Calculated properties

PBEsol gives sphalerite (ZnS) a volume of the unit cell (8 atoms) of 153.3 Å³.
PBEsol gives Cu2HgSnSSe3 (Cm, monoclinic) a cell volume V of 373.4 Å³, a number of atoms in the cell of 16 and a volume per atom of 23.34 Å³.
PET-OMAD-S (machine-learned potential) predicts that Ag2Se (Pnma, orthorhombic) has a volume of the conventional unit cell of 233.4 Å³ and a number of formula units Z of 4.
EAM (force field) gives body-centered cubic Mo a cell volume of 31.26 Å³ and a number of atoms in the cell of 2.
PBEsol predicts that cubic SrNbO3 has a cell volume V (Z = 1) of 64.60 Å³.
PBE predicts that Fe3Al (Fm-3m) has a unit-cell volume (Z = 4) of 192.6 Å³ and a volume per atom of 12.04 Å³.
PBEsol gives HfTiN2H2 (P4mm) a unit cell volume (6 atoms) of 61.23 Å³.
r2SCAN gives Sc2TiRh5B2 (P4/mbm, tetragonal) a unit cell volume of 267.8 Å³ and a number of atoms in the cell of 20.
r2SCAN+rVV10 gives HgP2 (C2/m, monoclinic) a cell volume of 127.0 Å³, a number of atoms in the cell of 6 and a volume per atom of 21.17 Å³.
LDA predicts that KLi4TaO5 (P-1, triclinic) has a volume of the unit cell of 224.2 Å³ and a number of atoms in the cell of 22.
PBEsol gives PdIn (Cmcm, orthorhombic) a unit cell volume (Z = 4) of 158.8 Å³.
PBEsol predicts that ZnHgGe2P3As (P1) has a cell volume (8 atoms) of 173.2 Å³.
PBEsol gives Ni5AuIn2 (I4/mmm, tetragonal) a unit cell volume of 214.2 Å³ and a number of atoms in the cell of 16.
r2SCAN predicts that LiV4O5 (I4/m, tetragonal) has a unit cell volume (Z = 2) of 186.0 Å³.
r2SCAN gives ZnIn3 (Pnma) a unit cell volume (Z = 4) of 377.6 Å³ and a volume per atom of 23.60 Å³.
LDA gives Cu2Si (Immm, orthorhombic) a unit cell volume of 69.60 Å³ and a number of formula units Z of 2.
PET-OMat-S (machine-learned potential) predicts that Co2PI (P-6m2, hexagonal) has a conventional cell volume (Z = 1) of 63.67 Å³.
HSE03 gives Sc3Pd2Au (P4/mmm, tetragonal) a unit cell volume of 111.2 Å³, a number of atoms in the cell of 6 and a volume per atom of 18.54 Å³.
HSE06+D3 gives PbAsO3Cl (R-3, rhombohedral) a unit cell volume (hexagonal axes) of 592.2 Å³ and a number of formula units Z of 6.
PET-OMat-S (machine-learned potential) gives TiW (Cmmm, orthorhombic) a unit cell volume of 64.89 Å³, a number of formula units Z of 2 and a volume per atom of 16.22 Å³.
LDA predicts that CdZnSSe (P3m1) has a volume of the conventional unit cell of 182.5 Å³, a number of formula units Z of 2 and a volume per atom of 22.81 Å³.
r2SCAN gives Y3Ru2Pb (P4/mmm) a cell volume of 135.7 Å³ and a number of atoms in the cell of 6.
PBEsol gives SrPbO3 (C2/m, monoclinic) a unit-cell volume (20 atoms) of 326.7 Å³.
PBEsol predicts that BaPbO2 (P4/mmm, tetragonal) has a unit cell volume (4 atoms) of 75.84 Å³ and a volume per atom of 18.96 Å³.